| Formula | Symmetry | System | Method | Remark | Result |
|---|---|---|---|---|---|
| B4As3P | Pmn21, No. 31 | - | r2SCAN meta-GGA | - | magnetic moment 0.00 μB/atom |
| Ir3NiGe4 | Pm, No. 6 | - | DFT (PBEsol) | - | density of states N(E) averaged over approximately EF ± 0.2 eV 0.362 states/eV per atom |
| La2Ge2Se | R-3m, No. 166 | - | r2SCAN+rVV10 | - | 450 nm reflectance 36 %; 550 nm reflectance 46 %; 633 nm reflectance 62 %; 650 nm reflectance 62 % |
| CuAu-type In0.5Ga0.5As | - | V_In-S_As pair, compositionally ordered alloy | HSE06 hybrid DFT | - | spin magnetic moment in the -1 charge state 1 Bohr magnetons; spin magnetic moment in the -2 charge state 0 Bohr magnetons |
| CaMg2Ga6 | Immm, No. 71 | - | r2SCAN meta-GGA | - | volume-normalized absorption cross section of a small nanosphere in water (400–700 nm) 8.7 μm²/μm³; volume-normalized absorption cross section of a small nanosphere in water (700–1350 nm) 4.5 μm²/μm³ |
| DyAuS2 | R-3m | - | HSE06 hybrid DFT | 4f levels left out | calculated minimum vertical gap between the valence and conduction bands 3.55 eV; calculated Eg (with SOC) 2.62 eV |
| TlSrCeCl6 | P-31c | - | r2SCAN+U | - | modulus of the Ce atomic spin moment with SO coupling 0.98 Bohr magnetons; net spin moment μS from a spin-orbit calculation 0.99 μB per formula unit |
| Pd5Sn | Pmmn, No. 59 | - | r2SCAN meta-GGA | - | compression modulus 174 GPa |
| gallium(III) oxide | Cmc21, No. 36 | - | r2SCAN meta-GGA | - | conduction-band density-of-states effective mass 0.35 m0; NC (300 K) 5.2e+18 cm^-3; energy distance from the lowest conduction band to the next 4.07 eV; hole effective mass 8.0 m0; DOS effective mass m*_DOS (holes) 8.1 m0; NV (300 K) 5.7e+20 cm^-3 |
| In3Al2N4As | R3m, No. 160 | -3% biaxial (10-10) strain at constant perpendicular cell length | HSE06 hybrid DFT | - | density of states N(E) averaged over approximately EF ± 0.2 eV 0.045 states/eV per atom; energy relative to the unstrained structure 28.79 meV atom⁻¹; direction-averaged in-plane stress σip (positive for tension) -10.54 GPa |
| TiVO4 | Pmn21 | at 600 K | r2SCAN+U | - | cutoff frequency for 50% of the phonon heat transport in 100 nm grains 117 1/cm; cutoff frequency for 90% of the phonon heat transport in 100 nm grains 329 1/cm |
| CsScCdBr6(11-20) | P312, No. 149 | 14.0 Å thick film | r2SCAN meta-GGA | - | surface electron affinity χ 3.89 eV |
| MnCu4ZnGa2 | P4/mmm, No. 123 | - | EV93 | - | density of states N(E) averaged over approximately EF ± 0.4 eV 0.348 states/eV per atom; DOS spin polarization near EF -13.35 %; maximum local spin moment 3.331 Bohr magnetons |
| GdAgOS | P4/nmm, No. 129 | - | DD-r2SCANH | - | maximum local spin moment 6.938 Bohr magnetons |
| Nb3MoGa2C2 | P3m1, No. 156 | - | r2SCAN meta-GGA | - | Nb 4d PDOS at EF (states/eV/Nb atom) 0.64; Mo 4d PDOS at EF (states/eV/Mo atom) 0.80; Ga 4s PDOS at EF (states/eV/Ga atom) 0.022; Ga 4p PDOS at EF (states/eV/Ga atom) 0.13; C 2p PDOS at EF (states/eV/C atom) 0.071 |
| AlCrS3 | Pnma, No. 62 | - | r2SCAN meta-GGA | - | mean Bader charge on aluminum atoms 2.35 e; mean Bader charge on chromium atoms 1.42 e; mean Bader charge on sulfur atoms -1.26 e |